Computed values

Within PET-MAD-S 1.6 (machine-learned potential), Ba2CdAs2 [Cmc2_1] is found to have a unit cell volume of 655.8 Å³ and a number of formula units Z of 4. Within r²SCAN, ZrPt12Sn3 [P4/mmm] is found to have a unit cell volume of 260.8 Å³ and a number of formula units Z of 1. SnNbO3 [P-1] was studied in r2SCAN+rVV10, where its conventional cell volume (80 atoms) equals 1196 Å³. Within vdW-DF3-opt2, L12 TiAl3 [Pm-3m] is found to have a unit-cell volume of 62.76 Å³ and a number of formula units Z of 1. Pd3Cu2 [R-3m] was studied in PET-OMAD-S (machine-learned potential), where its unit cell volume (hexagonal axes) equals 201.2 Å³, its number of atoms in the cell equals 15 and its volume per atom equals 13.41 Å³. Within r²SCAN, NaZr4S8 [R-3m] is found to have a cell volume V (hexagonal axes, 39 atoms) of 952.4 Å³ and a volume per atom of 24.42 Å³. Within HSE06, ordered InSe0.5S0.5 [P2/m] is found to have a volume of the unit cell (8 atoms) of 214.9 Å³ and a volume per atom of 26.87 Å³. Mo3Ru5 [Pmm2] was studied in PBE, where its cell volume V equals 116.1 Å³ and its number of formula units Z equals 1. Within GAM, In2CN2O2 [P6_3/mmc] is found to have a cell volume V (14 atoms) of 184.7 Å³. TiPdSi2 [P2_1/m] was studied in PBE, where its unit-cell volume (Z = 2) equals 121.3 Å³ and its volume per atom equals 15.17 Å³. Within r2SCAN+rVV10, WFe4 [Fmmm] is found to have a conventional cell volume (Z = 4) of 244.8 Å³. Within PBE, beta-tantalum heminitride is found to have a unit-cell volume (Z = 3) of 121.2 Å³ and a volume per atom of 13.47 Å³.